## RuS2 (100) covered by LaSF (001)
r²SCAN+rVV10 results
work of interfacial separation: 1.58 J/m²
minimum atom–atom distance between film and substrate: 2.56 Å
dipole potential step across the interface: -0.42 eV

## Zn3Mo2O9 (001) covered by RbYS2 (0001)
r²SCAN+rVV10 results
work of interfacial separation: 0.301 J/m²
minimum atom–atom distance between film and substrate: 2.99 Å
dipole potential step across the interface: -3.28 eV

## MgPSe3 (0001) covered by SnS2 (0001)
r²SCAN+rVV10 results
work of interfacial separation: 0.264 J/m²
minimum atom–atom distance between film and substrate: 3.79 Å
dipole potential step across the interface: 0.0692 eV

## Sr3Ti2O7 (001) covered by Ge (100)
r²SCAN+rVV10 results
work of interfacial separation: 1.40 J/m²
minimum atom–atom distance between film and substrate: 1.98 Å
dipole potential step across the interface: 3.44 eV

## Fm-3m NdSb(100) on R-3m Ti5Al2C3(0001)
r²SCAN+rVV10 results
work of interfacial separation: 2.37 J/m²
minimum atom–atom distance between film and substrate: 2.76 Å
work function difference (NdSb minus Ti5Al2C3): -0.85 eV

## Bi (0001) covered by α-W (110), fit 3
r²SCAN+rVV10 results
work of interfacial separation: 1.45 J/m²
minimum atom–atom distance between film and substrate: 2.78 Å
work function difference (W minus Bi): 0.820 eV

## InGaAs2 (100) [zincblende (110)] covered by MoGe2 (101)
r²SCAN+rVV10 results
remark: this method failed a lab check: work of separation
work of interfacial separation: 1.76 J/m²

## YVO4 (100) covered by Hf2N2S (0001)
r²SCAN+rVV10 results
work of interfacial separation: 1.14 J/m²
minimum atom–atom distance between film and substrate: 2.09 Å
dipole potential step across the interface: 0.501 eV

## P-3m1 ZrTe2(0001) on P63/mmc Ti3Al(0001)
r²SCAN+rVV10 results
work of interfacial separation: 1.67 J/m²
minimum atom–atom distance between film and substrate: 2.64 Å
work function difference (ZrTe2 minus Ti3Al): 0.566 eV

## K2HgO2 (001) covered by Na2HgO2 (001)
r²SCAN+rVV10 results
work of interfacial separation: 0.383 J/m²
minimum atom–atom distance between film and substrate: 2.32 Å
dipole potential step across the interface: 0.991 eV

## Ge2ON2 (110) covered by AuZn (110)
r²SCAN+rVV10 results
remark: this method failed a lab check: work of separation
work of interfacial separation: 1.78 J/m²

## CdCN2 (01-12) covered by KLuS2 (0001)
r²SCAN+rVV10 results
work of interfacial separation: 0.219 J/m²
minimum atom–atom distance between film and substrate: 3.01 Å
dipole potential step across the interface: -0.816 eV

## Cs2S3 (110) covered by hexagonal CdS (10-10)
r²SCAN+rVV10 results
work of interfacial separation: 0.478 J/m²
minimum atom–atom distance between film and substrate: 2.58 Å
dipole potential step across the interface: 2.06 eV

## InN (0001)A covered by W2C (101)
r²SCAN+rVV10 results
remark: this method failed a lab check: work of separation
work of interfacial separation: 3.72 J/m²

## LiAlSi (110) covered by ThTe (100)
r²SCAN+rVV10 results
remark: this method failed a lab check: work of separation
work of interfacial separation: 2.35 J/m²

## P63/mmc Ti(0001) on Pmn21 Ag3PSe4(010)
r²SCAN+rVV10 results
remark: this method failed a lab check: work of separation
work of interfacial separation: 3.42 J/m²